Simulation summary

Calculations on B3 In2 O9 Sc1 (space group C2/c) with r2SCAN yield a unit-cell volume of 619.8 Å³ and a number of atoms in the cell of 60. With r2SCAN+rVV10, we obtain for Hg1 La4 Te3 (space group Pm-3m) a unit-cell volume of 269.2 Å³ and a number of atoms in the cell of 8. With PBEsol, we obtain for SrIrCd2 (space group Cm) a unit-cell volume (Z = 2) of 198.8 Å³. With PBEsol, we obtain for Fe1 Hf2 N1 (space group R3m) a unit-cell volume (hexagonal axes, 12 atoms) of 164.9 Å³. With r2SCAN+rVV10, we obtain for Al1 Cr3 Mn2 Se8 (space group R-3m) a unit-cell volume (hexagonal axes, Z = 3) of 899.2 Å³. Calculations on Al2 Nb1 O6 Rb1 (space group P-31m) with r2SCAN+rVV10 yield a unit-cell volume of 150.8 Å³ and a number of atoms in the cell of 10. Calculations on full-Heusler Ru2VSi with r2SCAN+D3 yield a unit-cell volume of 202.2 Å³ and a number of atoms in the cell of 16. Calculations on Br1 Cl2 F4 I1 K4 (space group Amm2) with r2SCAN0 yield a unit-cell volume of 577.8 Å³, a number of formula units Z of 2 and a volume per atom of 24.07 Å³. With r2SCAN, we obtain for Hg4 Mg2 Te7 Zn1 (space group R3m) a unit-cell volume (hexagonal axes) of 1429 Å³ and a number of formula units Z of 3. Calculations on Ni2 Pt1 Se6 (space group R-3) with rVV10 yield a unit-cell volume (hexagonal axes) of 537.7 Å³ and a number of atoms in the cell of 27. With HISS, we obtain for Ge1 Se4 Sn1 (space group P-42c) a unit-cell volume of 348.1 Å³ and a number of formula units Z of 2. With r2SCAN+rVV10, we obtain for MgTi2C (space group R3m) a unit-cell volume (hexagonal axes, 12 atoms) of 184.4 Å³. With vdW-DF3-opt2, we obtain for wurtzite cadmium telluride a unit-cell volume of 141.4 Å³ and a number of formula units Z of 2. With r2SCAN, we obtain for Fe4 Mn8 Y1 (space group Cm) a unit-cell volume (26 atoms) of 371.5 Å³. With rev-vdW-DF2, we obtain for Ge1 Hf1 Se1 Te3 (space group Cmc21) a unit-cell volume (24 atoms) of 686.0 Å³. Calculations on Ge1 Hf1 Si1 (space group Cmcm) with r2SCAN yield a unit-cell volume (Z = 4) of 204.5 Å³. Calculations on CsTlTe2 (space group C2/c) with r2SCAN+rVV10 yield a unit-cell volume of 2812 Å³, a number of formula units Z of 16 and a volume per atom of 43.93 Å³. With PBEsol, we obtain for Al1 Ru2 W1 (space group Fm-3m) a unit-cell volume (Z = 4) of 223.8 Å³. With PBE+U, we obtain for ZnFe3O4 (space group C2/c) a unit-cell volume of 338.6 Å³, a number of formula units Z of 4 and a volume per atom of 10.58 Å³. Calculations on Al1 Ga1 In2 O6 (space group P-6m2) with PBE+D3(BJ)-ATM yield a unit-cell volume (10 atoms) of 114.4 Å³. With rigid-ion Morse (force field), we obtain for Ba1 Ca1 O6 Sn2 (space group Amm2) a unit-cell volume of 270.0 Å³ and a number of atoms in the cell of 20. With PET-MAD-S 1.6 (machine-learned potential), we obtain for Br6 Cd1 Cs2 Pb1 (space group Fm-3m) a unit-cell volume (40 atoms) of 1509 Å³. With r2SCAN, we obtain for Al5 Ir2 (space group Cccm) a unit-cell volume (Z = 4) of 418.0 Å³. With BLYP, we obtain for Cu4 Pd1 Ta1 (space group F-43m) a unit-cell volume of 330.2 Å³ and a number of atoms in the cell of 24.